Calculated properties

Formula; Symmetry; Method; Result
orthorhombic MoAs2; Cmc21, #36; r²SCAN; unit cell volume (12 atoms) 205.2 Å³
Co4Ni5Zn; Cmmm; r²SCAN; "unit cell volume 216.4 Å³; number of atoms in the cell 20"
cubic Zn7Ta; Fm-3m, #225; rMS-RPBEl; cell volume (Z = 4) 474.6 Å³
tetragonal CuPO3; I-4, #82; HSE; "unit cell volume 906.8 Å³; number of atoms in the cell 40; volume per atom 22.67 Å³"